Calculations on monoclinic Al₄AgO₇ [#12] with r²SCAN yield a volume of the unit cell (48 atoms) of 498.7 Å³.
With r2SCAN+rVV10, we obtain for EuI2 [Pnma] a volume of the unit cell (12 atoms) of 441.6 Å³.
With AM05, we obtain for tetragonal NbTaSe₈ [#89] a volume of the unit cell of 222.6 Å³ and a number of formula units Z of 1.
With CHGNet 0.3.0 (machine-learned potential), we obtain for cubic CrKRb₂F₆ [#225] a volume of the unit cell (Z = 4) of 724.5 Å³.
Calculations on tetragonal LuNi₂B₂C (lutetium nickel borocarbide) [#139] with r²SCAN yield a volume of the unit cell (Z = 2) of 124.8 Å³ and a volume per atom of 10.40 Å³.
Calculations on tetragonal TaHf₃N₄ [#123] with mBEEF yield a volume of the unit cell (8 atoms) of 88.52 Å³ and a volume per atom of 11.07 Å³.
With PET-OMat-S (machine-learned potential), we obtain for B2 CuPd a volume of the unit cell of 27.24 Å³, a number of formula units Z of 1 and a volume per atom of 13.62 Å³.
Calculations on Pd2TiAl [P4/mmm] with r²SCAN yield a volume of the unit cell of 59.36 Å³ and a number of atoms in the cell of 4.
With PET-OMat-S (machine-learned potential), we obtain for Zr2GaSe4 [P2/m] a volume of the unit cell (Z = 1) of 188.4 Å³ and a volume per atom of 26.92 Å³.
Calculations on rhombohedral Sc₂Te₃ (scandium(III) telluride) [#148] with MACE-MPA-0 (machine-learned potential) yield a volume of the unit cell (hexagonal axes, 30 atoms) of 924.4 Å³.
With BEEF-vdW, we obtain for triclinic C₁₂H₁₄MnN₄O₁₄ [#2] a volume of the unit cell (45 atoms) of 479.2 Å³.
With LAK, we obtain for Mg12Be12Al3Si22P47 [P1] a volume of the unit cell of 1837 Å³, a number of atoms in the cell of 96 and a volume per atom of 19.14 Å³.
With r2SCANh, we obtain for tetragonal Zn₂OS [#122] a volume of the unit cell of 242.9 Å³ and a number of atoms in the cell of 16.
Calculations on orthorhombic HgMgTe₂ [#31] with AM05 yield a volume of the unit cell of 257.7 Å³ and a number of formula units Z of 2.
With r²SCAN, we obtain for hexagonal GaAuMg [#189] a volume of the unit cell of 159.1 Å³ and a number of atoms in the cell of 9.
With GGA-PBEsol, we obtain for hexagonal AuLuGe [#186] a volume of the unit cell (6 atoms) of 116.8 Å³.
With r2SCAN+rVV10, we obtain for orthorhombic PbBa₃O [#74] a volume of the unit cell of 648.8 Å³ and a number of atoms in the cell of 20.
Calculations on cubic Th₃Se₄ [#220] with r²SCAN yield a volume of the unit cell of 698.0 Å³, a number of formula units Z of 4 and a volume per atom of 24.93 Å³.
Calculations on hexagonal AuCeSi [#187] with r²SCAN yield a volume of the unit cell (Z = 1) of 67.98 Å³.
With GGA-PBEsol, we obtain for alpha-PbO2-type titanium dioxide a volume of the unit cell of 122.0 Å³ and a number of formula units Z of 4.
With r²SCAN, we obtain for trigonal Tl₂Sc₆B [#164] a volume of the unit cell of 194.8 Å³ and a number of atoms in the cell of 9.
With r2SCAN+rVV10, we obtain for monoclinic VCdO₃Cl [#12] a volume of the unit cell of 334.1 Å³ and a number of atoms in the cell of 24.
Calculations on orthorhombic Hg₂Mg₅SeTe₆ [#44] with r²SCAN yield a volume of the unit cell (28 atoms) of 925.7 Å³.
Calculations on tetragonal SnZrCa₂O₆ [#87] with SevenNet-l3i5 (machine-learned potential) yield a volume of the unit cell (Z = 2) of 267.1 Å³ and a volume per atom of 13.35 Å³.
Calculations on gamma-tellurium dioxide with PET-OMat-S (machine-learned potential) yield a volume of the unit cell of 204.2 Å³ and a number of formula units Z of 4.
Calculations on tetragonal PtNiTi₂Ge₂ [#115] with r2SCAN+rVV10 yield a volume of the unit cell of 96.73 Å³, a number of formula units Z of 1 and a volume per atom of 16.12 Å³.
With r2SCAN+rVV10, we obtain for Ti3Cu2 [I4/mmm] a volume of the unit cell of 145.9 Å³ and a number of formula units Z of 2.
Calculations on hexagonal Nb₂RuN₃ [#189] with r²SCAN yield a volume of the unit cell of 128.0 Å³ and a number of atoms in the cell of 12.
Calculations on SrYAsS [R3m] with r²SCAN yield a volume of the unit cell (hexagonal axes, Z = 3) of 315.7 Å³.
Calculations on orthorhombic RuIrGe₂ [#26] with PET-OMAD-S (machine-learned potential) yield a volume of the unit cell (Z = 2) of 117.5 Å³.
With HSE06, we obtain for Fr2Cs2CuBr3 [Cmmm] a volume of the unit cell (16 atoms) of 831.2 Å³.
Calculations on tetragonal Co₂LiP₂ [#139] with GGA-PBEsol yield a volume of the unit cell (Z = 2) of 121.4 Å³ and a volume per atom of 12.14 Å³.